First-principles data

* SrTm$_{5}$MgS$_{8}$ in Immm: r2SCAN (remark: 4f moments left out) net magnetic moment 0.00 μB per formula unit
* Hf$_{3}$Si$_{2}$ in P4/mbm: r2SCAN magnetic moment 0.00 μB per formula unit
* Lu5Fe2O12 in C2: r2SCAN+U magnetic moment 7.00 μB/formula unit
* Ca$_{2}$Au$_{2}$Hg in P4/mbm: r2SCAN+rVV10 total magnetization per formula unit 0.00 Bohr magnetons